Ag₂HfK₂Te₄ (C222, No. 21); r²SCAN+rVV10; bulk modulus 23 GPa